DFT results

AgVO3 in Pm by r²SCAN+U → computed smallest valence-to-conduction band separation at the same k-point 2.46 eV